Calculated properties

We ran HSE06 on BeZnSi$_{2}$As$_{4}$ (space group I$\bar{4}$) and found that its unit cell volume (Z = 2) is 323.4 Å³ and its volume per atom is 20.21 Å³. When Zn$_{2}$SeTe (space group R3m) is calculated with PET-MAD-S 1.6 (machine-learned potential), the unit-cell volume (hexagonal axes, 24 atoms) is 613.9 Å³. We ran r2SCAN on CeTi$_{14}$Sn$_{4}$TcO$_{40}$ (space group P1) and found that its cell volume V is 663.0 Å³ and its number of formula units Z is 1. We ran PET-OMat-S (machine-learned potential) on Li3CaMnP3 (space group No. 148) and found that its unit cell volume (hexagonal axes) is 864.0 Å³ and its number of formula units Z is 6.